First-principles data

r2SCAN gives Sn₂Mg₂Ca [No. 129] a field gradient Vzz (Ca) of 1.23 ×10²¹ V/m², a field gradient's asymmetry (Ca) of 0.00, a quadrupole coupling size (Ca) of 1.21 MHz and a highest NQR line (Ca) of 0.259 MHz.

PBEsol predicts that MoW₄Nb₂Ta [No. 166] (remark: without LO-TO splitting) has a highest zone-center phonon frequency of 249 cm⁻¹.

r2SCAN gives Zn₃ZrSc₂ [No. 123] a permittivity at 633 nm (ε1) of 3.7 and a permittivity at 633 nm (ε2) of 21.

r2SCAN gives CaRuIrGa2 [P4/nmm] a site moments (Ru) of 1.03 μB.

r2SCAN+rVV10 predicts that C₂H₆N₂O [No. 19] has a field gradient Vzz (O) of -12.3 ×10²¹ V/m², a field gradient's asymmetry (O) of 0.97, a quadrupole coupling size (O) of 7.59 MHz and a highest NQR line (O) of 2.02 MHz.

r2SCAN+rVV10 shifted to the HSE06 gap predicts that ZnSrAsI [No. 166] has a refractive index at 589 nm (across c) of 3.11 and a refractive index at 589 nm (along c) of 2.70.

PBEsol+DMFT at 600 K with a fixed double counting gives VFe₂Si [No. 225] a magnetic ions' share of the states at the poorer edge of the gap by DMFT, taken as 0 if there is no gap or a wide band sets it of 0.00 %.

r2SCAN predicts that RuK₂Cs₂O₄ [No. 12] (remark: without LO-TO splitting) has a highest zone-center phonon frequency of 689 cm⁻¹.

r2SCAN gives juangodoyite Na2Cu(CO3)2 [P21/c] a formation energy of -1.58 eV per atom.

AM05 gives NiFe₃Nb₂ [No. 166] (spins up-up-down) a net magnetic moment of 0.03 μB per atom.

r2SCAN predicts that K₂CAsPO₇ [No. 11] has a r2SCAN gap without the coupling of 4.82 eV.

HSE06 predicts that NaCdZn2F7 [Imma] has a calculated least direct gap of 5.10 eV and a calculated band gap with spin-orbit coupling of 5.10 eV.

r2SCAN shifted to the HSE06 gap predicts that NaAs [No. 14] has a calculated onset above band gap of 0.07 eV, an onset of direct absorption at 10 per μm of 1.78 eV, a direct absorption at 589 nm of 17 per μm and an efficiency of an ideal solar cell 0.5 μm thick by direct absorption of 30.1 %.

r2SCAN gives LiPN₂ [No. 96] a nearest neighbours (P–N) of 1.63 Å and a nearest neighbours (Li–N) of 2.05 Å.

r2SCAN gives AgCuPt₂ [No. 166] a plasma frequency of 7.06 eV, a rms Fermi velocity of 8.62 ×10⁵ m/s, a resistivity times mean free path of 8.65 ×10⁻¹⁶ Ω m², a lowest plasma frequency of 5.06 eV, a highest plasma frequency of 7.88 eV and a resistivity times mean free path along best axis of 7.03 ×10⁻¹⁶ Ω m².

r2SCAN+rVV10 and r2SCAN predicts that CdS (cadmium sulfide) [No. 186] has a mean longitudinal polar phonon of 37 meV.